Calculated properties

Task: estimate the r2SCAN+rVV10 result for monoclinic Sr₂SnTe₂S₂ [P2₁/m].
Answer: V/N 30.2 Å3/atom

Task: estimate the DFT-r2SCAN result for Ba4SrInGa5 [P-6m2].
Answer: electron occupation of the 4s subshell per gallium atom 1.2, occupied Ga 4s band center relative to the Fermi level -6.11 eV, electron occupation of the 4p subshell per gallium atom 2.5 and occupied Ga 4p band center relative to the Fermi level -2.60 eV

Task: estimate the DFT-r2SCAN result for tetragonal HfGeO₄ (hafnium germanate) [I4₁/amd].
Answer: bulk modulus B 222 GPa
Measurements on HfGeO4 (I41/a) find a bulk modulus of 242 GPa.

Task: estimate the r2SCAN+rVV10 result for monoclinic KAs₂F₇ [P2₁/c].
Answer: in-plane me* 2.2 m_e, electron effective mass for density of states calculations 5.7 m_e, effective conduction band density of states (300 K) 3.4e+20 per cm³, energy separation between the two lowest conduction bands 0.00 eV, valence-band hole effective mass 6.2 m_e and in-plane hole mass 4.3 m_e

Q: What does HISS give for ScGaO3 [R-3c]?
A: The softest optical mode frequency at q = 0 (negative if unstable) is -253.9 1/cm.

Task: estimate the DFT-r2SCAN result for monoclinic ordered SnSe₀.₇₅S₀.₂₅ [Pm].
Answer: Kurtz–Perry effective second-harmonic generation coefficient dKP 8.89 pm/V, maximum SHG coefficient d for parallel pump and harmonic polarizations 14.1 pm/V and Miller coefficient 0.004 pm/V

Q: What does r2SCAN+rVV10 give for Ag(111) on a K-ended KMgF₃(001) (cubic perovskite structure) substrate (remark: this method failed a lab check: a work of adhesion's change between two substrates)?
A: The interfacial work of separation is 0.31 J/m^2, the effective work of adhesion min(W_sep, 2γ_metal) is 0.31 J/m^2 and the Young's contact angle is 138 degrees.

Task: estimate the r2SCAN+SOC result for negative charge carriers (e⁻) in tetragonal Cu₄SiP₈ [I4₁/a].
Answer: Seebeck coefficient at 900 K and a carrier concentration of 1e+18 cm⁻³ -726 μV K⁻¹, Seebeck coefficient at 900 K and a carrier concentration of 1e+19 cm⁻³ -534 μV K⁻¹, Seebeck coefficient at 900 K and a carrier concentration of 1e+20 cm⁻³ -338 μV K⁻¹ and Seebeck coefficient at 900 K and a carrier concentration of 1e+21 cm⁻³ -153 μV K⁻¹

Q: What does DFT-PBEsol give for trigonal Cs₂CeBr₆ [P-3m1] (remark: doubtful)?
A: The orientationally averaged effective hole mass (harmonic average) is 1.378 m_e.

Task: estimate the DFT-r2SCAN result for orthorhombic Ba₃PdAg [Cmcm].
Answer: C_abs/V of a small sphere in water (400–700 nm) 34 μm²/μm³ and C_abs/V of a small sphere in water (700–1350 nm) 9.5 μm²/μm³

Task: estimate the DFT-r2SCAN result for YPtSn [Pnma].
Answer: bulk modulus B 119 GPa

Q: What does r2SCAN+U give for CuMg30FeO32 [P4/mmm]?
A: The modulus of rigidity is 123 GPa, the elastic modulus (E) is 296 GPa, the ν is 0.21, the D_calc is 3.78 g cm⁻³, the bulk modulus (K) is 167 GPa and the A^U is 0.30.

Q: What does DFT-r2SCAN give for trigonal GaSnSbO₆ [P-31c]?
A: The electron occupation of the 4s subshell per gallium atom is 0.5, the occupied Ga 4s band center relative to the valence band maximum is -5.77 eV, the electron occupation of the 4p subshell per gallium atom is 0.7, the occupied Ga 4p band center relative to the valence band maximum is -3.54 eV, the electron occupation of the 5s subshell per tin atom is 0.7 and the occupied Sn 5s band center relative to the valence band maximum is -6.72 eV.

Task: estimate the DFT-HSE06 result for a F_S center in zinc blende beryllium sulphide (remark: further charges may be stable).
Answer: (0/+1) donor level above the valence band 3.54 eV, donor ionization energy (0/+1) 0.55 eV, acceptor ionization energy (-1/0) 3.87 eV and (-1/0) acceptor level below the conduction band 0.22 eV

Q: What does r2SCAN+U give for rhombohedral AlCrO₃ [R-3]?
A: The D_calc is 4.62 g cm⁻³ and the energy above the lowest-energy combination of other phases is 12 meV atom⁻¹.

Task: estimate the HSE06+SOC result for Th3P4-type Th₃Sb₄.
Answer: electrical conductivity per relaxation time σ/τ of the undoped material at room temperature 0.64 ×10¹⁸ per Ω m s, electrical conductivity per relaxation time σ/τ of the undoped material at 600 K 3.1 ×10¹⁸ per Ω m s and electrical conductivity per relaxation time σ/τ of the undoped material at 900 K 6.5 ×10¹⁸ per Ω m s